DFT results

- scandium molybdenum germanide (Sc$_2$MoGe$_2$) (space group P4/mbm): r2SCAN Sc 3d partial density of states at the Fermi level per eV per Sc atom 0.39, Mo 4d partial density of states at the Fermi level per eV per Mo atom 0.75, Ge 4s partial density of states at the Fermi level per eV per Ge atom 0.002, Ge 4p partial density of states at the Fermi level per eV per Ge atom 0.052
- Rb$_4$Br$_3$F (space group P2/c): r2SCAN+rVV10 V$_{zz}$ at the F nucleus -0.31 ×10²¹ V/m², EFG asymmetry parameter η at the F site 0.12